DFT results

crystal; space group; functional; calculated absorption onset relative to the band gap [eV]; direct absorption onset at α = 10 μm⁻¹ [eV]; direct absorption coefficient at 589 nm [per μm]; photovoltaic efficiency limit of a 0.5 μm film from direct optical transitions [%]
monoclinic C₆H₄KNO₃; P2₁/c; r²SCAN+rVV10 shifted to the HSE06 gap; 0.06; 2.69; 0.00; 8.2
monoclinic CoO₆RuSr₂; C2/m; r²SCAN+U shifted to the HSE06 gap; 0.27; 2.49; 0.00; 12.8
monoclinic CmS₂Br₂; C2/m; r²SCAN+rVV10 shifted to the HSE06 gap; 0.02; 3.30; 0.00; 9.9
monoclinic O₆SrTe₂Tl₂; C2/m; r²SCAN+rVV10 shifted to the HSE06 gap; 0.54; 4.01; 0.00; 4.0
hexagonal As₃Ca₅H; P6₃/mcm; r²SCAN shifted to the HSE06 gap; 0.55; 2.45; 4.8; 20.8
trigonal AsGaSiTe; P3m1; r²SCAN+rVV10 shifted to the HSE06 gap; 0.94; 2.38; 2.7; 15.3
triclinic O₈SnV₃; P1; r²SCAN+U shifted to the HSE06 gap; 0.14; 2.43; 0.00; 13.9
monoclinic GePtS₂Se; C2/m; r²SCAN+rVV10 shifted to the HSE06 gap; 0.45; 2.93; 0.28; 14.8